[r2SCAN meta-GGA] orthorhombic TlNb3O8 (Cmm2, no. 35): bulk modulus = 144 GPa